First-principles data

DFT (r2SCAN) gives LaNb₂N₃ (Immm) a size of the Nb NMR quadrupolar coupling CQ of 71.1 MHz and a highest zero-field quadrupole resonance frequency of the Nb nuclei of 11.8 MHz.

DFT (r2SCAN) predicts that RuIrZnGa (F-43m) has a perceptual lightness L* of 67, an a* of 0.00, a CIELAB b* of -6 and a chroma C* of 6.

r2SCAN+U shifted to the HSE06 gap predicts that FrCo3O6 (C2/m) has a computed optical absorption onset relative to Eg of 0.08 eV, a direct-transition absorption onset at α = 10 × 10⁴ cm⁻¹ of 2.86 eV, a direct-transition absorption coefficient α(589 nm) of 0.00 per μm and an ideal solar cell efficiency for a 0.5 μm thick absorber with direct absorption only of 8.2 %.

DFT (r2SCAN) gives PdRhO2 (R-3m) a mean phonon frequency ⟨ω⟩ for Pd atoms of 145 cm-1, a mean phonon frequency ⟨ω⟩ for Rh atoms of 267 cm-1 and a mean phonon frequency ⟨ω⟩ for O atoms of 554 cm-1.

r2SCAN + SOC gives CaGaN (P4/nmm) (remark: The undoped crystal's own electrons and holes change the coefficient by 10 μV/K or more up to 10²¹ per cm³ at 300 K, up to 10²¹ at 600 K and up to 10²¹ at 900 K, and the second set's often at heavier doping and lower temperature too. Those values, of which some even have their sign reversed, hang on the overlap, and on giving electrons and holes the same relaxation time. r2SCAN can close a real gap. HSE06 gives these bands no gap) a Seebeck coefficient α at room temperature without doping of -6 uV/K, a Seebeck coefficient α at 600 K without doping of -11 uV/K and a Seebeck coefficient α at 900 K without doping of -17 uV/K.

DFT (PBEsol) gives TiTaNbIr (F-43m) a bulk resistivity at room temperature of 15.8 μΩ-cm.

GW (G0W0 from HSE06) gives CdAlSbTe (R3m) a computed band gap of 2.02 eV.

r2SCAN+rVV10 gives CaYSb (I4/mmm) a partial DOS of Ca 3d states at EF per eV and Ca atom of 0.40, a partial DOS of Y 4d states at EF per eV and Y atom of 0.93, a partial DOS of Sb 5s states at EF per eV and Sb atom of 0.005 and a partial DOS of Sb 5p states at EF per eV and Sb atom of 0.061.

hybrid DFT (HSE06) gives K3RbBr4 (Cmmm) a computed band gap of 5.42 eV.

PBEsol+SOC gives D022 VPd3 (I4/mmm) (+3% shear strain between [100] and [001]) a DOS within ~0.2 eV of EF of 0.856 states/eV per atom, a largest local magnetic moment (spin contribution) of 0.495 μ_B and a largest orbital moment magnitude on any atom of 0.005 μ_B.

DFT (r2SCAN) predicts that SrPd₃P (P4/nmm) has an average Bader volume per Sr atom of 17.2 Å3, an average Bader volume per Pd atom of 19.7 Å3 and an average Bader volume per P atom of 16.5 Å3.

PBEsol+SOC gives Li₂IrI₅Br (Cm) a computed band gap of 0.00 eV.